Computed values

bismuth triselenide (space group No. 12) by r2SCAN+rVV10 -> density 7.31 g/cm³; vs expt.: Bi2Se3 (R-3m): density = 7.51 g/cm³ (298 K)
MoCu6 (space group R-3) by r²SCAN -> density 9.32 g/cm³, energy above competing phases 211 meV/atom, cohesive energy 3.93 eV/atom, states at Fermi level 0.40 per eV per atom
amorphous Si0.69Al0.25La0.06OxNy (N/(N+O) = 0.55) by r2SCAN+rVV10 (remark: a learned potential made the glass) -> density 3.174 g/cm³, Young's modulus 163.402 GPa, mean coordination of the cations 4.248, mean bond length 1.833 Å, formation energy -1.957 eV/atom
Ni11Sb (space group No. 164) by r²SCAN -> density 9.44 g/cm³, energy above competing phases 55 meV/atom, cohesive energy 4.47 eV/atom, states at Fermi level 1.21 per eV per atom
amorphous Ge38Se8Si25Te29 by r2SCAN+rVV10 (remark: a learned potential made the glass) -> density 4.621 g/cm³, Young's modulus 41.713 GPa, mean coordination 3.280, mean bond length 2.510 Å, formation energy 0.060 eV/atom
HfNb2C2 (space group No. 71) by r²SCAN -> density 9.29 g/cm³, energy above competing phases 46 meV/atom, states at Fermi level 0.27 per eV per atom
Mg3CdZn2Te6 (space group No. 8) by r2SCAN+rVV10 -> density 4.71 g/cm³, energy above competing phases 16 meV/atom, cohesive energy 2.86 eV/atom
Sr2C3 (space group No. 58) by r²SCAN -> density 4.06 g/cm³, cohesive energy 5.45 eV/atom
Ba2MgZnAs4 (space group No. 119) by r2SCAN+rVV10 -> density 5.41 g/cm³
NiSc2O4 (space group P4122) by r2SCAN+U -> density 4.32 g/cm³, energy above competing phases 82 meV/atom
Ta3MoW2C3 (space group P3m1) by r²SCAN -> density 14.68 g/cm³, mean distance to the nearest neighbour 2.148 Å, lattice constant a 3.086 Å, lattice constant c 14.30 Å, mean distance from the Mo site to its 3 nearest neighbours 2.125 Å
amorphous Ti61Hf32Al7 oxide by r2SCAN+rVV10 (remark: a learned potential made the glass) -> density 5.861 g/cm³, Young's modulus 131.939 GPa, mean coordination of the cations 5.882, mean bond length 1.996 Å, formation energy -3.431 eV/atom
Ca4SiGe3 (space group Cm) by r²SCAN -> density 3.459 g/cm³, mean distance to the nearest neighbour 2.810 Å, lattice constant a 9.110 Å, lattice constant b 7.961 Å, lattice constant c 5.841 Å, β of the conventional cell 113.0 °
amorphous As10Sb24Se8Te58 by r2SCAN+rVV10 (remark: a learned potential made the glass) -> density 5.68 g/cm³
Na3VSe4 (space group No. 33) by r2SCAN+rVV10 -> density 3.69 g/cm³, energy above competing phases 16 meV/atom, cohesive energy 3.45 eV/atom
CuAg (space group No. 221) by r²SCAN -> density 9.90 g/cm³, cohesive energy 3.25 eV/atom, states at Fermi level 0.282 per eV per atom; vs expt.: CuAg (amorphous): density = 9.75 g/cm³ (metallic glass)
Sr3Mo2O7 (space group No. 71) by r2SCAN+U -> density 5.72 g/cm³
amorphous In2O3-ZnO-Al2O3-SnO2 (28.4 mol% SnO2, 18.2 mol% In2O3 and 16.9 mol% Al2O3, balance ZnO) by r2SCAN+rVV10 (remark: a learned potential made the glass) -> density 5.591 g/cm³, Young's modulus 112.393 GPa, mean coordination of the cations 4.984, mean bond length 2.014 Å, formation energy -2.081 eV/atom
Mg2LaAg2 (space group I4/mmm) by r²SCAN -> density 5.609 g/cm³, mean distance to the nearest neighbour 2.913 Å, lattice constant a 4.306 Å, lattice constant c 12.88 Å, mean distance from the Ag site to its 5 nearest neighbours 2.816 Å
CaZn2(BO3)2 (space group No. 147) by r2SCAN+rVV10 (remark: elastically unstable) -> density 3.72 g/cm³
Sr5ZnNb36O96 (space group No. 6) by r²SCAN -> density 4.97 g/cm³, energy above competing phases 20 meV/atom, cohesive energy 6.66 eV/atom
amorphous Ta2O5-Bi2O3-TiO2 (33.3 mol% TiO2 and 25 mol% Bi2O3, balance Ta2O5) by r2SCAN+rVV10 (remark: a learned potential made the glass) -> density 7.53 g/cm³
amorphous B28Fe67Hf5 by r²SCAN (remark: a learned potential made the glass) -> density 7.906 g/cm³, formation energy -0.062 eV/atom
V3Te2Se (space group No. 59) by r2SCAN+rVV10 -> density 6.39 g/cm³, energy above competing phases 14 meV/atom, cohesive energy 4.52 eV/atom
hexagonal rhodium monoboride by r²SCAN -> density 9.35 g/cm³, energy above competing phases -64 meV/atom, cohesive energy 6.25 eV/atom, states at Fermi level 0.13 per eV per atom
Zr3Se5 (space group P-1) by r2SCAN+rVV10 -> density 5.76 g/cm³, energy above competing phases -7 meV/atom, cohesive energy 5.53 eV/atom, states at Fermi level 0.34 per eV per atom
HfNbWC2 (space group No. 160) by r²SCAN -> density 12.26 g/cm³, mean distance to the nearest neighbour 2.188 Å, lattice constant a 3.175 Å, lattice constant c 22.31 Å, mean distance from the Nb site to its 6 nearest neighbours 2.263 Å
amorphous Al2O3/B2O3-doped SiO2 (13.5 mol% Al2O3 and 3.5 mol% B2O3) by r2SCAN+rVV10 (remark: a learned potential made the glass) -> density 2.31 g/cm³
La2FePdGe4 (space group No. 38) by r²SCAN -> density 7.32 g/cm³
In2SbSe5 (space group No. 156) by r2SCAN+rVV10 -> density 5.73 g/cm³, energy above competing phases 29 meV/atom, cohesive energy 3.19 eV/atom
amorphous In38Al25Zn19Sn18 oxide by r2SCAN+rVV10 (remark: a learned potential made the glass) -> density 5.850 g/cm³, Young's modulus 120.774 GPa, mean coordination of the cations 5.183, mean bond length 2.035 Å, formation energy -2.103 eV/atom
Be2PdCl6 (space group No. 12) by optB86b-vdW -> density 2.70 g/cm³, energy above competing phases 26 meV/atom